Compound  Space group  Case  Method  Result
InMg5Sc4  C2/m, no. 12  -  DFT (r2SCAN)  spontaneous magnetization 0.015 T; P(EF) 8 %
SnAsSe3  -  sheet, bilayer, parallel stacking, Se above subsurface Se  r2SCAN+D3(BJ)  DOS within ~0.2 eV of EF 0.497 states/eV per atom; interlayer binding energy of the bilayer 0.336 J m⁻²
YCoP  P63/mmc  -  DFT (r2SCAN)  interband imaginary permittivity ε″ at 0.5 eV 44; interband imaginary permittivity ε″ at 0.75 eV 47; interband imaginary permittivity ε″ at 1 eV 24; interband imaginary permittivity ε″ at 1.25 eV 20; interband imaginary permittivity ε″ at 1.5 eV 20; interband imaginary permittivity ε″ at 2 eV 10
GaAlN2  Pmc21  -  hybrid DFT (HSE06)  computed minimum direct band gap 4.38 eV; computed energy gap including spin-orbit interaction 4.38 eV
Pd2ScSr  P4/mmm, no. 123  -  DFT (r2SCAN)  optical absorption per unit volume of a small spherical particle in water between 400 and 700 nm 31 μm²/μm³; optical absorption per unit volume of a small spherical particle in water between 700 and 1350 nm 6.5 μm²/μm³
PaNaKCl6  P-31c, no. 163  -  r2SCAN+rVV10  E_above_hull 6 meV/atom; cohesive energy Ec 4.15 eV atom⁻¹; volumetric mass density 3.01 g/cm3; formation energy E_f calculated with spin–orbit coupling (SOC) -2.279 eV atom⁻¹
TiMnRbCl6  C2/c, no. 15  -  r2SCAN + spin-orbit coupling  spin-only magnetisation 0.27 T
Ag2CdSnS4  Pc  Cr on Sn's site  r2SCAN+rVV10 with HSE06 band edges  number of unpaired electrons in the +1 charge state 1; number of unpaired electrons in the 0 charge state 2; number of unpaired electrons in the -1 charge state 3